First-principles data

Crystal	Symmetry	Case	Method	Remark	Result
LiPt3B	P-62m	-	r2SCAN	-	energy above hull 0.0 meV/atom; cohesive energy 5.52 eV/atom; states at Fermi level 0.32 per eV per atom; unenhanced Sommerfeld coefficient 3.80 mJ/(mol K²); density 14.54 g/cm³; formation energy with spin-orbit coupling -0.526 eV/atom
In₂Ni₄N	I4/mmm	-	r2SCAN	-	energy above hull 103 meV/atom; cohesive energy 4.09 eV/atom; states at Fermi level 0.71 per eV per atom; unenhanced Sommerfeld coefficient 11.69 mJ/(mol K²); density 8.45 g/cm³
TiSc₂Mg₂	I4/mmm	[001]–[110] shear strain: +2.25%	PBEsol+DMFT	-	electronic heat capacity coefficient γ 11.080 mJ/(mol K²)
NiAl2Si	P-3m1	-	r2SCAN	-	energy above hull 92 meV/atom; cohesive energy 4.44 eV/atom; states at Fermi level 0.23 per eV per atom; unenhanced Sommerfeld coefficient 2.12 mJ/(mol K²); density 3.87 g/cm³
CuCo₃	P6̄m2	-	PBEsol+DMFT	-	electronic heat capacity coefficient γ 53.72 mJ/(mol K²)
CrMoTi₂	Pmma	-	PET-OMat, harmonic, at constant volume, on a structure that the potential relaxed and DFT didn't	-	harmonic heat capacity at 298 K by a learned potential 92.4 J/(mol K)
LuInO3	P63cm	-	r2SCAN	-	isochoric heat capacity (50 K) 19.0 J/(mol K); isochoric heat capacity (100 K) 45.5 J/(mol K); isochoric heat capacity (200 K) 81.5 J/(mol K); isochoric heat capacity (298 K) 100.0 J/(mol K); isochoric heat capacity (600 K) 117.5 J/(mol K); isochoric heat capacity (1000 K) 122.0 J/(mol K)
PtSr₂Sb₂	C2/m	-	r2SCAN+rVV10	-	energy above hull 57 meV/atom; cohesive energy 4.17 eV/atom; states at Fermi level 0.52 per eV per atom; unenhanced Sommerfeld coefficient 6.05 mJ/(mol K²); density 6.96 g/cm³; formation energy with spin-orbit coupling -1.033 eV/atom
CuPd₄La₂Si₃	P4̄m2	-	r2SCAN	-	energy above hull 14 meV/atom; cohesive energy 5.06 eV/atom; states at Fermi level 0.50 per eV per atom; unenhanced Sommerfeld coefficient 11.7 mJ/(mol K²); density 7.70 g/cm³
Al₃CoTa₂	R3̄m	10 GPa	PBEsol+DMFT	-	electronic heat capacity coefficient γ 12.252 mJ/(mol K²)
V₂ZrC	Cmcm	biaxially strained by -2.4% in the (010) plane	PBEsol+DMFT	-	electronic heat capacity coefficient γ 7.384 mJ/(mol K²)
In₆AuPd₅	Cmmm	-	r2SCAN	-	energy above hull 37 meV/atom; cohesive energy 3.68 eV/atom; states at Fermi level 0.31 per eV per atom; unenhanced Sommerfeld coefficient 8.9 mJ/(mol K²); density 11.01 g/cm³; formation energy with spin-orbit coupling -0.488 eV/atom
amorphous ZrIr alloy (atomic ratio Zr:Ir = 74:26)	-	-	r2SCAN	a learned potential made the glass	vibrational entropy at 300 K 4.86 k_B per atom; zero-point energy 23.8 meV/atom
CaCuO2	P4/mmm	+0.8% biaxial strain in the (110) plane	PBEsol+DMFT	-	electronic heat capacity coefficient γ 3.912 mJ/(mol K²)
Tl3NpI8	C222	-	r2SCAN+U	-	energy above hull 70 meV/atom; states at Fermi level 0.34 per eV per atom; unenhanced Sommerfeld coefficient 9.7 mJ/(mol K²); density 5.44 g/cm³; states at Fermi level with spin-orbit coupling 0.35 per eV per atom
MnCrLaC₂	I4̄m2	-	r2SCAN	-	energy above hull 92 meV/atom; cohesive energy 5.32 eV/atom; states at Fermi level 0.36 per eV per atom; unenhanced Sommerfeld coefficient 4.30 mJ/(mol K²); density 6.82 g/cm³